Computed values

At the SevenNet-l3i5 (machine-learned potential) level, orthorhombic LaIn<sub>2</sub> in Cmmm shows a single-crystal elastic constant C44 of 18.16 GPa, a ν<sub>VRH</sub> of 0.371, a v<sub>L</sub> (polycrystal) of 2.758 km/s, a polycrystalline transverse sound velocity of 1.250 km/s and a Debye temperature (elastic) of 137.8 K.